[r2SCAN+rVV10 with HSE06 band edges] defect chalcopyrite Al2CdTe4, F dopant on a Te site (F(Te)): zero phonon line (electron capture at charge 0) = 1.45 eV, relaxation energy (electron capture at charge 0) = 0.75 eV, mean phonon energy (electron capture at charge 0) = 21 meV, lower bound on the Huang Rhys factor (electron capture at charge 0) = 35.7, classical barrier to nonradiative capture (electron capture at charge 0) = 0.17 eV, emission peak if radiative (electron capture at charge 0) = 0.71 eV
[r2SCAN with HSE06 band edges] CaO4Sc2 (Cmcm), N dopant on an O site (N(O)), at (0, 0, 0), Wyckoff 4a (remark: further charges may be stable): zero phonon line (electron capture at charge 0) = 2.68 eV
[r2SCAN with HSE06 band edges] BaSr2O3 (P-3m1), Li on Sr's site (remark: further charges may be stable): zero phonon line (electron capture at charge 0) = 3.16 eV, relaxation energy (electron capture at charge 0) = 0.91 eV, mean phonon energy (electron capture at charge 0) = 39 meV, lower bound on the Huang Rhys factor (electron capture at charge 0) = 23.3, classical barrier to nonradiative capture (electron capture at charge 0) = 1.40 eV, emission peak if radiative (electron capture at charge 0) = 2.25 eV
[r2SCAN with HSE06 band edges] B-O5Ta2 (C2/c), Ru dopant on a Ta site (Ru(Ta)) (remark: further charges may be stable): zero phonon line (hole capture at charge -1) = 2.61 eV, relaxation energy (hole capture at charge -1) = 0.65 eV, mean phonon energy (hole capture at charge -1) = 88 meV, lower bound on the Huang Rhys factor (hole capture at charge -1) = 7.4, classical barrier to nonradiative capture (hole capture at charge -1) = 1.47 eV, emission peak if radiative (hole capture at charge -1) = 1.96 eV
[r2SCAN+rVV10 with HSE06 band edges] PtS2 (R-3m), F dopant on a S site (F(S)): zero phonon line (hole capture at charge 0) = 1.15 eV, relaxation energy (hole capture at charge 0) = 0.26 eV, mean phonon energy (hole capture at charge 0) = 28 meV, lower bound on the Huang Rhys factor (hole capture at charge 0) = 9.3, classical barrier to nonradiative capture (hole capture at charge 0) = 0.74 eV, emission peak if radiative (hole capture at charge 0) = 0.88 eV
[r2SCAN with HSE06 band edges] ZrGeO4 (I41/a), Ho on Zr's site (remark: further charges may be stable): zero phonon line (electron capture at charge 0) = 4.88 eV, mean phonon energy (electron capture at charge 0) = 52 meV, lower bound on the Huang Rhys factor (electron capture at charge 0) = 21.9, classical barrier to nonradiative capture (electron capture at charge 0) = 3.04 eV, emission peak if radiative (electron capture at charge 0) = 3.74 eV
[r2SCAN with HSE06 band edges] Ca2O4Ti (Pnma), Ca-on-Ti antisite defect (Ca(Ti)) (remark: further charges may be stable): zero phonon line (electron capture at charge -1) = 2.99 eV, relaxation energy (electron capture at charge -1) = 0.97 eV, mean phonon energy (electron capture at charge -1) = 52 meV, lower bound on the Huang Rhys factor (electron capture at charge -1) = 18.6, classical barrier to nonradiative capture (electron capture at charge -1) = 1.06 eV, emission peak if radiative (electron capture at charge -1) = 2.02 eV
[r2SCAN+rVV10 with HSE06 band edges] As2O6S (P21212), Cr dopant on an As site (Cr(As)): zero phonon line (hole capture at charge -1) = 3.50 eV, relaxation energy (hole capture at charge -1) = 1.55 eV, mean phonon energy (hole capture at charge -1) = 61 meV, classical barrier to nonradiative capture (hole capture at charge -1) = 0.62 eV, emission peak if radiative (hole capture at charge -1) = 1.95 eV, emission width at 300 K (hole capture at charge -1) = 0.79 eV
[r2SCAN with HSE06 band edges] HfO3Sr (Pnma), Sr vacancy defect (Vac(Sr)): zero phonon line (electron capture at charge -1) = 4.77 eV, relaxation energy (electron capture at charge -1) = 1.28 eV, mean phonon energy (electron capture at charge -1) = 49 meV, lower bound on the Huang Rhys factor (electron capture at charge -1) = 26.3, classical barrier to nonradiative capture (electron capture at charge -1) = 2.38 eV, emission peak if radiative (electron capture at charge -1) = 3.49 eV
[r2SCAN+rVV10 with HSE06 band edges] GaS (P-6m2), As dopant on a S site (As(S)), on the 2i site with fractional coordinates 2/3, 1/3, 0.15: zero phonon line (electron capture at charge 0) = 1.89 eV, relaxation energy (electron capture at charge 0) = 0.35 eV, mean phonon energy (electron capture at charge 0) = 23 meV, lower bound on the Huang Rhys factor (electron capture at charge 0) = 15.5, classical barrier to nonradiative capture (electron capture at charge 0) = 1.71 eV, emission peak if radiative (electron capture at charge 0) = 1.54 eV
[r2SCAN+rVV10 with HSE06 band edges] ordered MgBr0.5Cl1.5 (R-3m), Sc dopant on a Mg site (Sc(Mg)), 9e site (0.5, 0, 0): zero phonon line (hole capture at charge 0) = 4.28 eV, mean phonon energy (hole capture at charge 0) = 31 meV, emission peak if radiative (hole capture at charge 0) = 3.48 eV
[r2SCAN+rVV10 with HSE06 band edges] Se2Si (I-42d), Se vacancy defect (Vac(Se)): zero phonon line (hole capture at charge -1) = 2.35 eV, relaxation energy (hole capture at charge -1) = 0.57 eV, mean phonon energy (hole capture at charge -1) = 22 meV, lower bound on the Huang Rhys factor (hole capture at charge -1) = 26.1, classical barrier to nonradiative capture (hole capture at charge -1) = 1.39 eV, emission peak if radiative (hole capture at charge -1) = 1.78 eV